Calculated properties

When amorphous Hf–La–Zr–O (17.4 at.% Hf, 17 at.% La, 1.8 at.% Zr and 63.8 at.% O) is calculated with r²SCAN+rVV10 (remark: a learned potential made the glass), the gravimetric density is 7.650 g/cm³, the elastic modulus (E) is 103 GPa, the mean cationic coordination number ⟨CN⟩ is 6.64, the average distance between bonded atoms is 2.303 Å and the energy of formation ΔEf is -3.76 eV per atom.
When lead hexaboride (PbB₆) [Pm-3m, no. 221] is calculated with r²SCAN, the volumetric mass density is 6.05 g/cm³, the formation energy with respect to competing phases is 92 meV per atom and the cohesion energy is 5.62 eV per atom.
We ran r²SCAN+rVV10 on cadmium monosulfide (CdS) [P6₃/mmc, no. 194] and found that its volumetric mass density is 5.91 g/cm³, its formation energy with respect to competing phases is 90 meV per atom and its cohesion energy is 2.90 eV per atom. Measurements on CdS (P63mc) find a cohesive energy of 2.85 eV per atom (Born-Haber cycle). Measurements on CdS (hexagonal, P63mc) find a density of 4.8 g/cm³.
When Be₆ZnMgO₈ [I-4m2, no. 119] is calculated with r²SCAN, the volumetric mass density is 3.56 g/cm³, the formation energy with respect to competing phases is 108 meV per atom and the cohesion energy is 5.75 eV per atom.
We ran r²SCAN on Mg₃CaO₄ [Imm2, no. 44] and found that its volumetric mass density is 2.97 g/cm³, its formation energy with respect to competing phases is 163 meV per atom and its cohesion energy is 5.19 eV per atom.
When Ta₄Ge [P4/nbm, no. 125] is calculated with r²SCAN, the volumetric mass density is 15.19 g/cm³, the formation energy with respect to competing phases is 109 meV per atom, the cohesion energy is 7.30 eV per atom and the DOS at the Fermi level is 0.65 per eV per atom.
We ran r²SCAN+rVV10 on InGeSe [R-3m] and found that its volumetric mass density is 5.41 g/cm³, its formation energy with respect to competing phases is 6 meV per atom and its cohesion energy is 3.57 eV per atom.
We ran r²SCAN on Cu₄Fe₅ [I4/mmm, no. 139] and found that its volumetric mass density is 8.36 g/cm³, its formation energy with respect to competing phases is 130 meV per atom, its cohesion energy is 4.19 eV per atom and its DOS at the Fermi level is 0.76 per eV per atom.